Hartree-Fock run on MgZn7S7Se (#156) finished: calculated smallest direct gap = 9.140 eV
RS-DDH run on AsNO (P32) finished: calculated smallest direct gap = 4.886 eV
HSE06 hybrid DFT run on Sr4SbPBr2 (#119), pressurized to 4 GPa finished: calculated smallest direct gap = 1.475 eV
TASK run on zinc silicon arsenide (#122), same cell size and shape as ZnSiP2 finished: calculated smallest direct gap = 1.574 eV; vs measured: unstrained ZnSiAs2 (chalcopyrite, I-42d): smallest direct gap 2.13 eV (300 K, A transition, pseudodirect material)
HSE06 hybrid DFT run on IrAs2 (P21/c), on the lattice of CoAs2 finished: calculated smallest direct gap = 1.787 eV
r2SCAN meta-GGA run on Cs2TlSb (#44), (100) surface, d_slab = 13.8 Å finished: calculated smallest direct gap = 0.648 eV
GW (G0W0@r²SCAN) run on Ba2Mg3Sb2O2 (#139), same cell size and shape as Ba2Mn3Sb2O2 finished: calculated smallest direct gap = 1.730 eV
HSE06 hybrid DFT run on LuMoO4Br (#2), +0.8% uniaxial deformation along [001] finished: calculated smallest direct gap = 3.455 eV, energy relative to the unstrained cell = 0.330 meV/atom, uniaxial stress, positive in tension = 0.766 GPa
HSE06 hybrid DFT run on Cs2RbKCd4Sb4 (#12), pressurized to 2 GPa finished: calculated smallest direct gap = 0.941 eV
HSE06 hybrid DFT run on TiMnRhGe (#216) finished: calculated smallest direct gap = 1.517 eV, hole mass (harmonic mean over directions) = 0.358 m_e, shear modulus (Hill average) = 135.0 GPa, Young's modulus (Hill average) = 338.0 GPa, elastic constant C11 = 394.2 GPa, elastic constant C12 = 143.1 GPa
DD-r²SCANH run on GaSF (#156), pressurized to 2 GPa finished: calculated smallest direct gap = 5.754 eV
PBE0 run on MgCdHg2Se4 (#121), +0.8% uniaxial deformation along [100] finished: calculated smallest direct gap = 1.686 eV, energy relative to the unstrained cell = 0.153 meV/atom, uniaxial stress, positive in tension = 0.220 GPa
vdW-DF3-opt2 run on KAg3ZrSe2S2 (#35), +3% (001) biaxial strain finished: calculated smallest direct gap = 1.621 eV
HSE06 hybrid DFT run on YCoZn4 (#216), pressurized to 10 GPa (remark: doubtful: the gap is so narrow that the bands may be crossed or inverted) finished: calculated smallest direct gap = 0.620 eV
r²SCANh run on SrLa2TiO6 (#148), same cell size and shape as CaLa2TiO6 finished: calculated smallest direct gap = 4.954 eV
DFT-LDA run on H8TiP2F6 (#164) finished: calculated smallest direct gap = 5.006 eV